Simulation summary

Task: estimate the r2SCAN with HSE06 band edges result for Li at an interstitial site in Sr₂P₆O₁₇ [P2₁, monoclinic] (growth conditions giving the lowest defect formation energy) (remark: further charges may be stable).
Answer: formation energy with the Fermi level at midgap 1.31 eV

Task: estimate the r²SCAN result for CuZn₂(PO₄)₂ [P1̄, triclinic] (at T = 600 K).
Answer: frequency at which the normalised accumulated lattice thermal conductivity for 100 nm crystallites reaches 50% 75 1/cm and frequency at which the normalised accumulated lattice thermal conductivity for 100 nm crystallites reaches 90% 220 1/cm

Task: estimate the r²SCAN result for BaScNi₄P₄ [P4/mmm, tetragonal].
Answer: 3p-projected electron count per P site in the occupied bands 4.0 and P 3p-band center vs. EF (occupied states) -4.63 eV

Task: estimate the r²SCAN result for Ca₂GeB₂O₇ [P4̄2₁m, tetragonal].
Answer: largest electro-optic tensor element rij 0.11 pm/V, maximum n³r 0.60 pm/V and max. EO figure of merit n³r/εr (εr parallel to the field) 0.08 pm/V

Q: What does HSE06 give for Ba₃ZrTi₂O₉ [Amm2, orthorhombic] (+1% biaxial (001) strain at constant perpendicular cell length)?
A: The computed smallest direct gap is 3.729 eV.

Q: What does HSE06 give for RbInSe₂ [C2/c, monoclinic]?
A: The computed band gap is 2.60 eV.

Q: What does r²SCAN give for KBaRhF6 [F-43m]?
A: The 3p-projected electron count per K site in the occupied bands is 6.0, the band center ε_3p − E_VBM of occupied K states is -12.10 eV, the 5p-projected electron count per Ba site in the occupied bands is 6.0, the band center ε_5p − E_VBM of occupied Ba states is -11.42 eV, the 4d-projected electron count per Rh site in the occupied bands is 7.1 and the band center ε_4d − E_VBM of occupied Rh states is -1.98 eV.

Task: estimate the r2SCAN+rVV10 result for a face-centered cubic palladium(100)/tetragonal thallium indium diselenide (100) junction (remark: this method failed a lab check: work of separation).
Answer: work of separation 1.92 J/m2